According to r2SCAN, BaO13S4 (space group C2/c, no. 15) has a Fröhlich polaron constant α of conduction electrons of 4.49, a polaronic binding energy of a conduction electron of 207 meV, a polaron mass for electrons of 2.6 m₀, a Fröhlich coupling constant α for holes of 22.1 and an effective longitudinal optical phonon frequency of 44 meV.
At the r2SCAN+SOC level, p-type transport in B4Ba5F2O10 (space group C2/c, no. 15) (remark: The holes are so heavy that they may hop rather than move in bands, which the calculation assumes) shows a thermopower at 600 K for a doping level of 1e+18 cm⁻³ of 740 μV/K, a thermopower at 600 K for a doping level of 1e+19 cm⁻³ of 542 μV/K, a thermopower at 600 K for a doping level of 1e+20 cm⁻³ of 343 μV/K and a thermopower at 600 K for a doping level of 1e+21 cm⁻³ of 144 μV/K.
According to r2SCAN, Ca6Pd5 (space group Immm, no. 71) has a magnetic moment of 0.00 Bohr magnetons per atom.
At the r2SCAN level, AlSc6Te2 (space group P-62m, no. 189) (remark: metallic, and in good metals electrons carry most of the heat) shows a bulk/shear modulus ratio of 1.72, a longitudinal sound velocity of 5.34 km/s, a S-wave velocity V_S of 3.06 km/s, an average speed of sound of 3.40 km/s, a Debye temperature of 356 K and a minimum lattice thermal conductivity κ_min of 0.79 W/m-K.
At the r2SCAN+rVV10 level, BaLa5Sb6 (space group C2/m) shows a second-order elastic constant C46 of 18.1 GPa.
At the r2SCAN level, La2NPRu (space group P4/nmm, no. 129) shows an ε_1 at 633 nm of 6.9 and an ε″(633 nm) of 8.2.
At the r2SCAN with HSE06 band edges level, substitutional Si on the vanadium site (Si_V) in SrV2O6 (strontium metavanadate) (space group C2/m, no. 12) (remark: The perfect crystal gains by a distortion that a defect or a carrier set off in another calculation, so it is probably unstable at 0 K, and these numbers are for the undistorted form) shows an unpaired electron number in the q = +2 state of 1, an unpaired electron number in the q = +1 state of 0.00 and an unpaired electron number in the q = -1 state of 0.00.
According to r2SCAN+rVV10, Bi2Sr6Zn (space group P-62m, no. 189) (remark: metallic, and in good metals electrons carry most of the heat) has a bulk/shear modulus ratio of 1.64, a longitudinal sound velocity of 3.13 km/s, a S-wave velocity V_S of 1.81 km/s, an average speed of sound of 2.01 km/s, a Debye temperature of 178 K and a minimum lattice thermal conductivity κ_min of 0.33 W/m-K.
According to HSE06, Sr2Ag2Se3 (space group C2/m) has a Sr–neighbour distance averaged over the 11 closest atoms of 3.404 angstrom.
According to optB86b-vdW, BiCaMg3Sb2Te (space group R-3m, no. 166) has a calculated energy gap of 0.13 eV.
At the BEEF-vdW level, OScY3 (space group Pm-3m, no. 221) shows a softest optical mode frequency at q = 0 (negative if unstable) of 137.3 1/cm.
At the r2SCAN level, Ga3Hf4Nb (space group I4/mcm, no. 140) shows a number of electrons in occupied 4p states per Ga atom of 2.5 and a mean energy of the filled gallium 4p states measured from the Fermi level of -2.47 eV.
At the r2SCAN level, O9RaSi3Ti (space group P-6c2, no. 188) shows a silicon electric field gradient (V_zz) of 2.96 ×10²¹ V/m² and an asymmetry parameter of the electric field gradient at Si of 0.53.
According to HSE06, Cs3InSb2 (space group Pnma, no. 62) has a calculated smallest direct gap of 1.42 eV.
At the PET-OMat-S (machine-learned potential) level, a neutral Te vacancy (site 3 of 5) in Mg2Cd4SeTe5 (space group Pmm2) (24-atom cell, from the pure elements) shows a formation energy E_f of 2.18 eV.
According to r2SCAN, K2O12PaTe3 (space group R-3m, no. 166) has a N(E_F) including spin-orbit coupling of 0.08 per eV per atom.